| compound | system | functional | remark | result |
|---|---|---|---|---|
| Ga substituting for Ge or Si at the NiSi₀.₅Ge₀.₅(101̄)/Si₀.₅Ge₀.₅(111) interface | areal density 1.88 × 10¹⁴ cm⁻² | DFT-r2SCAN | an idealized interface; this method failed its lab check | site energy when replacing germanium in the interior of Si₀.₅Ge₀.₅, with the main interface site taken as zero 0.97 eV; site energy when replacing silicon in the interior of Si₀.₅Ge₀.₅, with the main interface site taken as zero 0.91 eV; energy change on moving the dopant from the main interface site to the Si site in the sixth atomic layer on the Si₀.₅Ge₀.₅ side 0.89 eV; solute energy measured from the principal interface site (substitutional for Si, third Si₀.₅Ge₀.₅ atomic plane) 0.77 eV; energy with respect to the main interfacial site when replacing silicon in the first atomic layer of Si₀.₅Ge₀.₅ 0.54 eV; energy with respect to the main interfacial site when replacing silicon in the first atomic layer of NiSi₀.₅Ge₀.₅ 0.00 eV |
| C in place of Si at the interface of C49-TiSi2(010) on Si(001) | 1.69×10¹⁴ per cm² | DFT-HSE06 | another sort of site lies lower; the contact is strongly strained; a lone dopant may differ; an idealized interface; the same calculation in r2SCAN failed its lab check | substitutional impurity energy in the bulk of the silicon, referenced to the principal interfacial site 0.60 eV; energy at the substitutional site in the third Si atomic layer relative to the main interface site 0.27 eV; interfacial interstitial energy relative to the main interface site -0.68 eV; substitutional site energy on the Si site in the first atomic layer of C49-TiSi₂, relative to the main interface site 0.00 eV; ΔE(X_Si, bulk C49-TiSi₂), referenced to the main interface site 0.71 eV |
| In in place of Si at the interface of NiSi2(001) on Si(001) | 1.69×10¹⁴ per cm² | DFT-r2SCAN | an idealized interface; this method failed its lab check | substitutional impurity energy in the bulk of the silicon, referenced to the principal interfacial site 0.73 eV; E(Si site, 7th Si atomic layer) − E(main interface site) 0.67 eV; energy at the substitutional site in the third Si atomic layer relative to the main interface site 0.36 eV; ΔE (substituting for Si in Si atomic layer 2, relative to the main interface site) 0.23 eV; energy with respect to the main interfacial site when replacing Si in the first atomic layer of silicon 0.36 eV; energy for Si-site substitution in the second NiSi₂ atomic layer with respect to the main interfacial site 0.00 eV |
| C_N substitutional defect at the TiN(111)/GaN(101̄0) heterointerface | areal density 3.03 × 10¹⁴ cm⁻² | DFT-r2SCAN | the contact is strongly strained; a lone dopant may differ; an idealized interface; this method failed its lab check on Si and Ge | solute energy measured from the principal interface site (substitutional for N, third TiN atomic plane) 0.00 eV; site energy when replacing nitrogen in the interior of TiN, with the main interface site taken as zero -0.66 eV |
| Si₀.₅Ge₀.₅/Si(110) heterostructure with an interfacial Ge or Si atom replaced by Ga | areal density 1.19 × 10¹⁴ cm⁻² | DFT-r2SCAN | the alloy is an ordered stand-in | energy for Si-site substitution in the second Si₀.₅Ge₀.₅ atomic layer with respect to the main interfacial site 0.00 eV; energy for Ge-site substitution in the second Si₀.₅Ge₀.₅ atomic layer with respect to the main interfacial site 0.02 eV; site energy when replacing germanium in the interior of Si₀.₅Ge₀.₅, with the main interface site taken as zero -0.02 eV; site energy when replacing silicon in the interior of Si₀.₅Ge₀.₅, with the main interface site taken as zero -0.04 eV |
| interfacial Sb occupying an Ge-or-Si site in the C49-TiSi₂(010)/Si₀.₅Ge₀.₅(001) contact | areal density 1.62 × 10¹⁴ cm⁻² | DFT-r2SCAN | a lone dopant may differ; an idealized interface; this method failed its lab check | site energy when replacing silicon in the interior of Si₀.₅Ge₀.₅, with the main interface site taken as zero 1.30 eV; site energy when replacing germanium in the interior of Si₀.₅Ge₀.₅, with the main interface site taken as zero 1.26 eV; energy change on moving the dopant from the main interface site to the Si site in the sixth atomic layer on the Si₀.₅Ge₀.₅ side 1.10 eV; solute energy measured from the principal interface site (substitutional for Si, third Si₀.₅Ge₀.₅ atomic plane) 0.72 eV; energy with respect to the main interfacial site when replacing silicon in the first atomic layer of Si₀.₅Ge₀.₅ 0.22 eV; substitutional site energy on the Si site in the first atomic layer of C49-TiSi₂, relative to the main interface site 0.00 eV |
| B substituting for Si at the IrSi(001)/Si(111) interface | areal density 1.3 × 10¹⁴ cm⁻² | DFT-HSE06 | another sort of site lies lower; the contact is strongly strained; an idealized interface; the same calculation in r2SCAN failed its lab check | substitutional impurity energy in the bulk of the silicon, referenced to the principal interfacial site 0.60 eV; energy at the substitutional site in the third Si atomic layer relative to the main interface site 0.39 eV; energy with respect to the main interfacial site when replacing Si in the first atomic layer of silicon 0.00 eV; site energy when replacing silicon in the interior of IrSi, with the main interface site taken as zero 1.50 eV |
| fluorine in an interstitial site at the interface of a NiSi₂(111) film on Si(111) with type-A orientation | areal density 1.95 × 10¹⁴ cm⁻² | DFT-r2SCAN | another sort of site lies lower; a nearly equal site gives another shift; a lone dopant may differ; an idealized interface; this method failed its lab check | energy of an interstitial in bulk Si relative to the main interface site 0.42 eV; energy with respect to the main interfacial site when replacing silicon in the first atomic layer of NiSi₂ 0.00 eV; interfacial interstitial energy relative to the main interface site 0.00 eV; site energy when replacing silicon in the interior of NiSi₂, with the main interface site taken as zero 0.85 eV; energy difference, bulk interstitial in NiSi₂ minus principal interface site 1.73 eV |
| As substituting for Ge or Si at the NiSi₀.₅Ge₀.₅(010)/Si₀.₅Ge₀.₅(001) interface | areal density 1.62 × 10¹⁴ cm⁻² | DFT-r2SCAN | a nearly equal site gives another shift; an idealized interface; this method failed its lab check | energy with respect to the main interfacial site when replacing silicon in the first atomic layer of NiSi₀.₅Ge₀.₅ 0.07 eV; energy for Ge-site substitution in the second NiSi₀.₅Ge₀.₅ atomic layer with respect to the main interfacial site 0.06 eV; site energy when replacing germanium in the interior of NiSi₀.₅Ge₀.₅, with the main interface site taken as zero 0.27 eV |
| Si₀.₇₅Ge₀.₂₅/Si(110) heterostructure with an interfacial Ge or Si atom replaced by Mg | areal density 1.19 × 10¹⁴ cm⁻² | DFT-HSE06 | another sort of site lies lower; the alloy is an ordered stand-in | substitutional impurity energy in the bulk of the silicon, referenced to the principal interfacial site 0.26 eV; interfacial interstitial energy relative to the main interface site 0.02 eV; energy with respect to the main interfacial site when replacing silicon in the first atomic layer of Si₀.₇₅Ge₀.₂₅ 0.01 eV; energy for Si-site substitution in the second Si₀.₇₅Ge₀.₂₅ atomic layer with respect to the main interfacial site 0.00 eV; site energy when replacing silicon in the interior of Si₀.₇₅Ge₀.₂₅, with the main interface site taken as zero -0.04 eV |
| Zr in place of Ni at the interface of NiSi(100) on Si(111) | 1.3×10¹⁴ per cm² | DFT-r2SCAN | another sort of site lies lower; the contact is strongly strained; an idealized interface; this method failed its lab check | energy of an interstitial in bulk Si relative to the main interface site 2.39 eV; energy with respect to the main interfacial site when replacing nickel in the first atomic layer of NiSi 0.49 eV; energy for Si-site substitution in the second NiSi atomic layer with respect to the main interfacial site -0.55 eV; impurity energy on the Ni sublattice in the fourth atomic plane of NiSi, referenced to the principal interfacial site 0.00 eV; site energy when replacing nickel in the interior of NiSi, with the main interface site taken as zero 1.24 eV; site energy when replacing silicon in the interior of NiSi, with the main interface site taken as zero 0.82 eV |